{"formula": "sodium ditellurite", "sg": "C2/c, #15", "case": "Te(Na), site 8f at 0.17 0.01 0.71, in the growth that favours it most", "xc": "r2SCAN with HSE06 band edges", "remark": "further charges may be stable", "formation energy in the +3 charge state with the Fermi level at the valence band maximum [eV]": -2.96, "formation energy in the +2 charge state with the Fermi level at the valence band maximum [eV]": -1.26, "formation energy in the +1 charge state with the Fermi level at the valence band maximum [eV]": -0.01, "formation energy in the 0 charge state with the Fermi level at the valence band maximum [eV]": 2.32, "formation energy in the -1 charge state with the Fermi level at the valence band maximum [eV]": 4.56}
{"formula": "Ag1 S3 Ta1", "sg": "Cmcm, #63", "case": "N(S), site 8f at 0 0.33 0.57, in the growth that favours it most", "xc": "r2SCAN with HSE06 band edges", "formation energy in the +1 charge state with the Fermi level at the valence band maximum [eV]": 2.10, "formation energy in the 0 charge state with the Fermi level at the valence band maximum [eV]": 2.47, "formation energy in the -1 charge state with the Fermi level at the valence band maximum [eV]": 3.23}
{"formula": "Be2 S1 Te1", "sg": "I-42d, #122", "case": "vanadium incorporated on the Be sublattice, in the growth that favours it most", "xc": "r2SCAN with HSE06 band edges", "remark": "further charges may be stable", "formation energy in the +2 charge state with the Fermi level at the valence band maximum [eV]": 0.60, "formation energy in the +1 charge state with the Fermi level at the valence band maximum [eV]": 0.17, "formation energy in the 0 charge state with the Fermi level at the valence band maximum [eV]": 1.30, "formation energy in the -1 charge state with the Fermi level at the valence band maximum [eV]": 4.23, "formation energy in the -2 charge state with the Fermi level at the valence band maximum [eV]": 7.86}
{"formula": "Cu2 O2 Sr1", "sg": "I41/amd, #141", "case": "La(Sr), in the growth that favours it most", "xc": "r2SCAN with HSE06 band edges", "formation energy in the +1 charge state with the Fermi level at the valence band maximum [eV]": -0.35, "formation energy in the -1 charge state with the Fermi level at the valence band maximum [eV]": 5.73}
{"formula": "B1 calcium monoselenide", "case": "Li(i), in the growth that favours it most", "xc": "r2SCAN+rVV10 with HSE06 band edges", "formation energy in the +1 charge state with the Fermi level at the valence band maximum [eV]": -1.60, "formation energy in the 0 charge state with the Fermi level at the valence band maximum [eV]": 1.32}
{"formula": "SrHfO3", "sg": "Pnma", "case": "Cl on O's site, site 4c at 0.48 0.25 0.57, in the growth that favours it most", "xc": "r2SCAN with HSE06 band edges", "formation energy in the +1 charge state with the Fermi level at the valence band maximum [eV]": -2.23, "formation energy in the 0 charge state with the Fermi level at the valence band maximum [eV]": 3.62, "formation energy in the -1 charge state with the Fermi level at the valence band maximum [eV]": 10.10}
{"formula": "CuNbO3", "sg": "C2/m", "case": "Cu vacancy, site 4g at 0 0.15 0, in the growth that favours it most", "xc": "r2SCAN with HSE06 band edges", "remark": "further charges may be stable", "formation energy in the 0 charge state with the Fermi level at the valence band maximum [eV]": 0.90, "formation energy in the -1 charge state with the Fermi level at the valence band maximum [eV]": 1.41}
{"formula": "BiCuO2", "sg": "P21/m", "case": "Bi on Cu's site, in the growth that favours it most", "xc": "r2SCAN+rVV10 with HSE06 band edges", "remark": "further charges may be stable", "formation energy in the +2 charge state with the Fermi level at the valence band maximum [eV]": -0.47, "formation energy in the +1 charge state with the Fermi level at the valence band maximum [eV]": 1.30, "formation energy in the 0 charge state with the Fermi level at the valence band maximum [eV]": 3.12}
{"formula": "F1 O4 P1 Zr1", "sg": "C2/c, #15", "case": "O(F), in the growth that favours it most", "xc": "r2SCAN with HSE06 band edges", "remark": "further charges may be stable", "formation energy in the 0 charge state with the Fermi level at the valence band maximum [eV]": 1.69, "formation energy in the -1 charge state with the Fermi level at the valence band maximum [eV]": 3.19}
{"formula": "rock-salt burnt lime", "case": "F(O), in the growth that favours it most", "xc": "r2SCAN with HSE06 band edges", "remark": "further charges may be stable", "formation energy in the +1 charge state with the Fermi level at the valence band maximum [eV]": -3.79, "formation energy in the 0 charge state with the Fermi level at the valence band maximum [eV]": 1.49}
{"formula": "aluminium nitride", "sg": "F-43m, #216", "case": "C(N), in the growth that favours it most", "xc": "r2SCAN with HSE06 band edges", "formation energy in the 0 charge state with the Fermi level at the valence band maximum [eV]": 2.24, "formation energy in the -1 charge state with the Fermi level at the valence band maximum [eV]": 4.33}
{"formula": "Sr2ScGaS5", "sg": "Cmc21", "case": "Ga on Sc's site, in the growth that favours it most", "xc": "r2SCAN with HSE06 band edges", "formation energy in the +2 charge state with the Fermi level at the valence band maximum [eV]": 0.20, "formation energy in the +1 charge state with the Fermi level at the valence band maximum [eV]": 0.40, "formation energy in the 0 charge state with the Fermi level at the valence band maximum [eV]": 0.86, "formation energy in the -1 charge state with the Fermi level at the valence band maximum [eV]": 3.42, "formation energy in the -2 charge state with the Fermi level at the valence band maximum [eV]": 6.22}